Calculated properties

Hf3 Si1 (Pm-3n, no. 223) | r2SCAN, harmonic, at constant volume | lattice specific heat at 298 K in the harmonic approximation (r2SCAN): 96.0 J/(mol K)
Bi2 Ge1 Sc5 (Pnma, no. 62) | r²SCAN | convex hull distance ΔE_hull: 0.0 meV atom⁻¹ | E_coh: 4.36 eV per atom | total DOS at the Fermi energy: 0.71 per eV per atom | Sommerfeld constant without mass enhancement: 13.44 mJ/(mol K²) | crystal density: 6.40 g/cm3 | formation enthalpy with spin-orbit coupling: -0.769 eV per atom
BaMgB2O5 (P21/c) | r²SCAN | isochoric heat capacity C_V at T = 50 K: 26.1 J/(mol K) | isochoric heat capacity C_V at T = 100 K: 62.1 J/(mol K) | isochoric heat capacity C_V at T = 200 K: 112.5 J/(mol K) | isochoric heat capacity C_V at T = 298 K: 142.2 J/(mol K) | isochoric heat capacity C_V at T = 600 K: 189.0 J/(mol K) | isochoric heat capacity C_V at T = 1000 K: 209.7 J/(mol K)
Cr1 Ga1 Ru2 (Fm-3m, no. 225) | PBEsol+DMFT | electronic specific heat coefficient: 20.064 mJ/(mol K²)
B2 Ge1 Re2 Sc2 Ti1 (I4cm, no. 108), element: Ge | a learned potential, harmonic, at constant volume, on a structure that the potential relaxed and DFT didn't | MLIP harmonic C_V(298 K): 167.2 J/(mol K)
Rb3Np2S7 (Cmmm) | r2SCAN+rVV10 | convex hull distance ΔE_hull: 133 meV atom⁻¹ | E_coh: 4.24 eV per atom | total DOS at the Fermi energy: 0.16 per eV per atom | Sommerfeld constant without mass enhancement: 4.4 mJ/(mol K²) | crystal density: 4.73 g/cm3 | formation enthalpy with spin-orbit coupling: -1.440 eV per atom
As4 Hf1 Ni3 Pd1 Ti1 Zr1 (Pm, no. 6) | r²SCAN | convex hull distance ΔE_hull: 36 meV atom⁻¹ | E_coh: 5.01 eV per atom | total DOS at the Fermi energy: 0.14 per eV per atom | Sommerfeld constant without mass enhancement: 3.7 mJ/(mol K²) | crystal density: 8.54 g/cm3 | formation enthalpy with spin-orbit coupling: -0.798 eV per atom
K2NiF4-type dicalcium silicate (Ca2SiO4) | r2SCAN, harmonic | high-to-low edge ratio of the lowest-lying vibrational band gap at the r2SCAN level (1 if no gap opens): 1 | zero-point energy E_ZP from r2SCAN phonons: 75.1 meV atom⁻¹ | entropy of lattice vibrations at 298 K at the r2SCAN level: 107.8 J/(mol K); vs experiment: Ca2SiO4 (phase not stated): standard entropy 30.5 cal/(mol K) (298 K)
K3 Mo1 Te4 (I-43m, no. 217) | PBEsol+DMFT | electronic specific heat coefficient: 25.568 mJ/(mol K²)
Cs1 S1 Se2 V1 (P-1, no. 2), (010) face, thickness t = 6.6 Å | PBEsol+DMFT | electronic specific heat coefficient: 4.860 mJ/(mol K²)
HfTi3B8 (P6/mmm) | r2SCAN, quasi-harmonic to first order, at constant pressure, with the electrons' part, if any | r2SCAN-calculated heat capacity Cp at 300 K: 182 J/(mol K)
Ag2 Pd1 Pt1 (P63/mmc, no. 194) | r²SCAN | convex hull distance ΔE_hull: 7 meV atom⁻¹ | E_coh: 3.95 eV per atom | total DOS at the Fermi energy: 0.43 per eV per atom | Sommerfeld constant without mass enhancement: 4.04 mJ/(mol K²) | crystal density: 13.44 g/cm3 | formation enthalpy with spin-orbit coupling: -0.065 eV per atom